At the r2SCAN level, SrZnAl (#12) shows a unit cell volume of 292.9 Å³ and a number of formula units Z of 4.

At the PBE level, TiLuAl₂O₆ (#123) shows a volume of the unit cell (10 atoms) of 97.47 Å³ and a volume per atom of 9.747 Å³.

According to PBEsol, Cd₄HgS₂Te₂Se (#8) has a volume of the conventional unit cell of 581.5 Å³, a number of formula units Z of 2 and a volume per atom of 29.08 Å³.

According to HSE06+D3, BHS (#186) has a unit cell volume (6 atoms) of 72.66 Å³.